Calculated properties

Formula	Space group	Functional	Result
In₃Se₄Y	R-3m, No. 166	r2SCAN+rVV10	first moment of the normalized yttrium partial phonon density of states 143 1/cm; first moment of the normalized indium partial phonon density of states 70 1/cm; first moment of the normalized selenium partial phonon density of states 119 1/cm
ScTaCo2Sb2	Pmn21	HSE06+SOC	intrinsic thermopower at 900 K -49 uV/K
BrInPbS₂	P2₁/m, No. 11	r2SCAN+rVV10 shifted to the HSE06 gap	long-wavelength index of refraction 2.49; optical dielectric constant 6.18; n(589 nm) 2.67; static electronic birefringence 0.190; optical birefringence at 589 nm 0.262; direct optical absorption onset E_onset at 1 μm⁻¹ 3.01 eV
Li₄MnO₆Rh	C2, No. 5	r2SCAN+U	maximum spin moment within an atomic sphere 2.64 μ_B